Calculated properties

Formula  Symmetry  Functional  Remark  Result
C<sub>4</sub>H<sub>8</sub>Cl<sub>2</sub>CuN<sub>2</sub>O<sub>4</sub>  C2/c  HSE06  -  magnitude of the largest Cu magnetic moment within atomic spheres 0.73 μB
Ni3CrSe2S2  Cmm2  r2SCAN  -  K<sub>0</sub> 50 GPa
MgBeSiS4  I-4  r2SCAN+rVV10  -  shear modulus G 26 GPa; E 67 GPa
SrCa<sub>3</sub>Pt  Pmn2<sub>1</sub>  r2SCAN+rVV10  -  ΔH<sub>f</sub> -0.4 eV per atom
MgSnAsP  Cc  r2SCAN+rVV10 shifted to the HSE06 gap  -  RI at 589 nm (vibration direction 11° from a) 3.49; n<sub>b</sub>(589 nm) 3.50; index of refraction at 589 nm for light polarized 25° from the c-axis 3.56
Fr<sub>2</sub>TiF<sub>5</sub>  Pmmm  HSE06  -  theoretical lowest direct bandgap 3.17 eV; theoretical band gap with SOC 3.15 eV
GaPSe<sub>3</sub>S  P1  r2SCAN and r2SCAN+rVV10  -  highest polar longitudinal optical phonon frequency 531 1/cm
GdBi<sub>2</sub>O<sub>4</sub>Br  P4/mmm  r2SCAN and HSE06  -  low-frequency dielectric constant 25
K2Na3I5  C2/m  r2SCAN+rVV10  -  average partial charge on potassium by Bader partitioning 0.84 e; average partial charge on sodium by Bader partitioning 0.86 e; average partial charge on iodine by Bader partitioning -0.85 e
RbBaCl<sub>3</sub>  P4/mbm  vdW-DF-cx  -  conduction-band effective mass 0.44 m0
Zn<sub>2</sub>Ge<sub>2</sub>As<sub>3</sub>P  C2  r2SCAN with spin–orbit coupling  The undoped crystal's own electrons and holes change the coefficient by 10 μV/K or more up to 10¹⁸ per cm³ at 900 K, and the second set's often at heavier doping and lower temperature too. Those values hang on the gap, and on giving electrons and holes the same relaxation time. r2SCAN usually makes a gap too narrow. HSE06 gives these bands a gap of 1.30 eV  intrinsic S at 600 K -392 μV K⁻¹; intrinsic S at 900 K -244 μV K⁻¹
ZrGaSi2  I4/mmm  PET-OMAD-S (machine-learned potential)  -  cell volume per atom 16 Å³/atom